DFT results

CoPdRh6 (space group P4/mmm)
functional: GGA-PBEsol
cell volume (Z = 1): 106.5 Å³

Hg2SSe (space group R3m)
functional: PET-OMAD-S (machine-learned potential)
cell volume (hexagonal axes, 12 atoms): 324.4 Å³
volume per atom: 27.03 Å³

Fe21P6W2 (space group Fm-3m)
functional: r²SCAN
cell volume (Z = 4): 1346 Å³

AuBa2 (space group Fm-3m)
functional: SevenNet-0 (machine-learned potential)
cell volume: 531.6 Å³
number of formula units Z: 4

KLiO6Ta2 (space group R3)
functional: GGA-PBEsol
cell volume (hexagonal axes, 30 atoms): 369.5 Å³

Sc3InN4 (space group P21/m)
functional: PET-OMat-S+D3(BJ) (machine-learned potential)
cell volume: 185.4 Å³
number of formula units Z: 2

Hf3Pt2SSe9 (space group P3m1)
functional: rVV10
cell volume (Z = 1): 363.8 Å³

TaTc4Ti4 (space group I4mm)
functional: r²SCAN+rVV10
cell volume (Z = 2): 271.1 Å³

CaPo3Y2 (space group P-3m1)
functional: GGA-PBEsol
cell volume: 188.5 Å³
number of atoms in the cell: 6
volume per atom: 31.41 Å³

Au2O5Sc2Se2Sr3 (space group I4/mmm)
functional: GGA-PBEsol
cell volume: 463.2 Å³
number of formula units Z: 2

NiAs-type SnCu (space group P63/mmc)
functional: HISS
cell volume (Z = 2): 74.81 Å³
volume per atom: 18.70 Å³

hcp elemental ruthenium
functional: EAM (force field)
cell volume (2 atoms): 27.16 Å³

F6MgMn (space group R-3)
functional: r²SCAN+U
cell volume (hexagonal axes, 24 atoms): 281.0 Å³

zirconium oxide sulfide (space group Pnma)
functional: r²SCAN
cell volume (12 atoms): 177.8 Å³

HfSe2SnTe2 (space group Pm)
functional: PBE+D3(BJ)
cell volume (Z = 1): 170.4 Å³

CoCu4Ni2Pt (space group P4mm)
functional: PET-OMat-S (machine-learned potential)
cell volume: 95.31 Å³
number of formula units Z: 1

TiSiGe2 (space group P-4m2)
functional: PET-MAD-S 1.6 (machine-learned potential)
cell volume: 92.86 Å³
number of atoms in the cell: 4

Li5N3Ni2 (space group C2/m)
functional: r²SCAN
cell volume: 488.4 Å³
number of atoms in the cell: 40

Ca2GeN2 (space group P42/mbc)
functional: r²SCAN
cell volume (Z = 8): 624.4 Å³
volume per atom: 15.61 Å³

tetragonal perovskite rubidium tantalate
functional: GGA-PBE
cell volume: 69.25 Å³
number of atoms in the cell: 5

Ag2Cu2Pt3 (space group C2/m)
functional: PET-OMAD-S (machine-learned potential)
cell volume (Z = 2): 202.1 Å³

AlGaP2 (space group P3m1)
functional: LDA
cell volume: 158.6 Å³
number of formula units Z: 2
volume per atom: 19.83 Å³

B3Ba3F3HgMg2O9 (space group R3)
functional: SevenNet-0 (machine-learned potential)
cell volume (hexagonal axes, Z = 3): 926.1 Å³
volume per atom: 14.70 Å³

AlNb2Zr (space group P4/mmm)
functional: GGA-PBEsol
cell volume (Z = 1): 72.26 Å³
volume per atom: 18.06 Å³

manganese disulphide (space group R-3m)
functional: r²SCAN+rVV10
cell volume (hexagonal axes, 9 atoms): 180.8 Å³
volume per atom: 20.09 Å³

MgN4Zr3 (space group I4/mmm)
functional: GGA-PBEsol
cell volume: 183.4 Å³
number of formula units Z: 2

AlCuMn4Se8 (space group F-43m)
functional: GGA-PBE
cell volume (Z = 4): 1196 Å³
volume per atom: 21.35 Å³

AlW (space group Cmcm)
functional: GGA-PBEsol
cell volume: 120.2 Å³
number of formula units Z: 4

SrAg2S2 (space group I41/amd)
functional: PET-OMAD-S (machine-learned potential)
cell volume (20 atoms): 456.5 Å³
volume per atom: 22.82 Å³

AgBr12Ta2 (space group P-1)
functional: vdW-DF3-opt2
cell volume (Z = 1): 440.2 Å³
volume per atom: 29.35 Å³

C2Ge2Si3Sn (space group Pmm2)
functional: SOGGA
cell volume: 129.0 Å³
number of formula units Z: 1

Zn4LaCd (space group P4/mmm)
functional: PET-OMAD-S (machine-learned potential)
cell volume (Z = 1): 110.0 Å³
volume per atom: 18.34 Å³